Computed values

crystal & theory & remark & result \\
\hline
cubic AlAs(110)/monoclinic XeF$_{4}$(10$\bar{2}$) junction & r2SCAN+rVV10 & - & ideal work of separation 6.50 J m-2; closest atomic contact across the interface 1.62 angstrom; interface dipole potential -3.95 eV \\
cubic LaAlO$_{3}$(100)/monoclinic BiVO$_{4}$(010) junction & r2SCAN+rVV10 & - & ideal work of separation 1.66 J m-2; closest atomic contact across the interface 2.10 angstrom; interface dipole potential -1.42 eV \\
tetragonal TaTe$_{4}$(100)/tetragonal Sr$_{3}$SiO$_{5}$(101) junction & r2SCAN+rVV10 & this method failed a lab check: work of separation & ideal work of separation 0.755 J m-2 \\
trigonal PtSe$_{2}$(0001)/hexagonal Si$_{3}$N$_{4}$(0001) junction & r2SCAN+rVV10 & this method failed a lab check: work of separation & ideal work of separation 0.65 J m-2 \\
R-3 NiTiO3(0001) on P63/m AcCl3(10-10) & r2SCAN+rVV10 & - & ideal work of separation 0.29 J m-2; closest atomic contact across the interface 2.24 angstrom; interface dipole potential -1.22 eV \\
CoAl(110) on ZnO(11−20) (wurtzite structure) & r2SCAN+rVV10 & this method failed its lab check & ideal work of separation 1.67 J m-2; metal–substrate work of adhesion W$_{a}$ (not exceeding 2σ_metal) 1.67 J m-2; contact angle (CA) 112 ° \\
hexagonal Ti$_{2}$InN(0001)/hexagonal SrIn$_{2}$P$_{2}$(0001) junction, lattice match 2 & r2SCAN+rVV10 & this method failed a lab check: work of separation & ideal work of separation 2.96 J m-2 \\
body-centered cubic Ta(110)/B2 PrHg(110) junction & r2SCAN+rVV10 & - & ideal work of separation 2.80 J m-2; closest atomic contact across the interface 2.93 angstrom; work function difference (Ta minus PrHg) 1.60 eV \\
Mn5Si3-type Ti$_{5}$Si$_{3}$(0001)/t-HfO$_{2}$(101) junction & r2SCAN+rVV10 & this method failed a lab check: work of separation & ideal work of separation 2.03 J m-2 \\
B1 MgO(100)/cubic KHgF$_{3}$(100) junction & r2SCAN+rVV10 & - & ideal work of separation 0.91 J m-2; closest atomic contact across the interface 2.12 angstrom; interface dipole potential 0.45 eV \\
Fddd TiSi2(001) on Pm-3m HfIr3(111) & r2SCAN+rVV10 & - & ideal work of separation 5.23 J m-2; closest atomic contact across the interface 2.40 angstrom; work function difference (TiSi$_{2}$ minus HfIr$_{3}$) -1.29 eV \\
TiSi$_{2}$(001) (Fddd)/rhombohedral FeBO$_{3}$(0001) junction & r2SCAN+rVV10 & this method failed a lab check: work of separation & ideal work of separation 1.79 J m-2 \\